First-principles data

orthorhombic La$_{3}$B$_{2}$N$_{4}$ (space group No. 71)
functional: DFT (r2SCAN)
unit cell volume: 256.5 Å³
number of atoms in the cell: 18

monoclinic YCaON (space group No. 14)
functional: DFT (PBE)
volume of the conventional unit cell (Z = 4): 234.6 Å³

orthorhombic AlAg$_{2}$Zr$_{2}$ (space group No. 65)
functional: DFT (r2SCAN)
unit cell volume (Z = 2): 195.6 Å³

cubic Laves phase Ir$_{2}$Lu
functional: BEEF-vdW
cell volume V: 428.6 Å³
number of formula units Z: 8

rhombohedral Cd$_{3}$Sn$_{2}$SSe$_{4}$ (space group No. 160)
functional: hybrid DFT (HSE06)
unit cell volume (hexagonal axes, 30 atoms): 724.8 Å³

willemite-II silicon nitride (space group No. 220)
functional: MACE-MPA-0+D3(BJ) (machine-learned potential)
unit cell volume (28 atoms): 268.2 Å³

cubic Au (gold) (space group No. 225)
functional: SevenNet-0 (machine-learned potential)
unit cell volume (4 atoms): 72.58 Å³

ScIn3AlN5 (space group R3m)
functional: SevenNet-0 (machine-learned potential)
unit cell volume (hexagonal axes, 30 atoms): 441.5 Å³
volume per atom: 14.72 Å³

V11Ir (space group Immm)
functional: DFT (PBEsol)
conventional cell volume (Z = 2): 310.5 Å³

rhombohedral Be$_{4}$Pb$_{3}$S$_{3}$Te$_{4}$ (space group No. 160)
functional: DFT (r2SCAN)
unit cell volume (hexagonal axes): 1122 Å³
number of formula units Z: 3

CdSbSe2I (space group C2/m)
functional: SevenNet-0 (machine-learned potential)
unit cell volume: 631.1 Å³
number of atoms in the cell: 20
volume per atom: 31.55 Å³

tetragonal Sn$_{2}$ZnBeAs$_{4}$ (space group No. 121)
functional: hybrid DFT (HSE06)
volume of the conventional unit cell: 379.7 Å³
number of formula units Z: 2
volume per atom: 23.73 Å³

trigonal Cd$_{2}$SnPb$_{3}$Te$_{6}$ (space group No. 156)
functional: DFT (r2SCAN)
cell volume (12 atoms): 385.5 Å³
volume per atom: 32.12 Å³

NaBePO4 (space group No. 82)
functional: hybrid DFT (HSE06)
cell volume: 157.4 Å³
number of atoms in the cell: 14
volume per atom: 11.24 Å³

BaLa2ZnTe4S (space group I4/mcm)
functional: DFT (r2SCAN)
unit cell volume: 1142 Å³
number of atoms in the cell: 36

cubic CuPbK$_{2}$Br$_{6}$ (space group No. 225)
functional: revPBE
unit cell volume (40 atoms): 1419 Å³